crystal  space group  theory  result
Ba2AlO4  I4/mmm, no. 139  PBEsol  cell volume 199.9 Å³; number of formula units Z 2
GaO  Imm2, no. 44  PET-OMAD-S (machine-learned potential)  cell volume V (Z = 4) 122.9 Å³; volume per atom 15.36 Å³